{"formula": "HfTa2VC2", "sg": "Pm, monoclinic", "xc": "r²SCAN", "density of states within about 0.2 eV of the Fermi level [states/eV per atom]": 0.576, "Drude plasma energy (mean over directions) [eV]": 3.504, "resistivity times mean free path, ρλ (mean over directions) [10⁻¹⁶ Ω m²]": 13.87}
{"formula": "Hf6NiGe2", "sg": "P-62m", "case": "+1% uniaxial strain along [0001]", "xc": "r2SCAN+SOC", "density of states within about 0.2 eV of the Fermi level [states/eV per atom]": 0.844, "energy relative to the unstrained cell [meV/atom]": 0.443, "uniaxial stress, positive in tension [GPa]": 0.814}